Simulation summary

| Compound | Space group | Method | Result |
|---|---|---|---|
| tetragonal barium strontium hafnium oxide (Ba2SrHf3O9) | P4/mmm, #123 | SevenNet-0 (machine-learned potential) | volume of the conventional unit cell (Z = 1) 219.3 Å³ |
| orthorhombic silicon carbide | Ama2, #40 | GGA-PBEsol | volume of the conventional unit cell (16 atoms) 177.6 Å³; volume per atom 11.10 Å³ |
| rhombohedral Mg-Zr-Bi compound MgZrBi2 | R-3m, #166 | LDA | conventional cell volume (hexagonal axes) 316.1 Å³; number of formula units Z 3 |
| MnV2O7 | C2/c | r²SCAN+U | volume of the conventional unit cell 399.6 Å³; number of formula units Z 4; volume per atom 9.990 Å³ |
| V4ZnAlN2 | P-6m2 | HSEsol | unit cell volume (Z = 1) 88.95 Å³ |
| hexagonal calcium gold lead arsenide (Ca3Au3PbAs2) | P-62m, #189 | r²SCAN | cell volume V (9 atoms) 202.8 Å³ |
| triclinic scandium indium aluminum nitride (Sc2InAl2N5) | P-1, #2 | N12 | cell volume 204.6 Å³; number of atoms in the cell 20 |
| tetragonal lead cadmium selenide (PbCdSe2) | P4/nmm, #129 | r²SCAN | volume of the conventional unit cell 211.8 Å³; number of formula units Z 2; volume per atom 26.47 Å³ |
| rhombohedral V-W compound V4W | R-3m, #166 | vdW-DF-cx | volume of the unit cell (hexagonal axes, 15 atoms) 205.6 Å³; volume per atom 13.71 Å³ |
| tetragonal beryllium zinc oxide (BeZnO2) | I-42d, #122 | GGA-PBE | cell volume V 147.8 Å³; number of formula units Z 4; volume per atom 9.237 Å³ |
| LiMn4Ru2Pt4Cu | P4/mmm | r²SCAN | volume of the unit cell 166.3 Å³; number of formula units Z 1; volume per atom 13.86 Å³ |
| trigonal indium aluminum antimonide (InAlSb2) | P3m1, #156 | r²SCAN | unit cell volume 129.0 Å³; number of formula units Z 1 |